{"formula": "tetragonal Cr2MoPt9", "sg": "P4/mmm", "xc": "DFT (r2SCAN)", "Cr quadrupolar coupling constant CQ (absolute value) [MHz]": 2.29, "highest NQR transition frequency for Cr [MHz]": 1.15}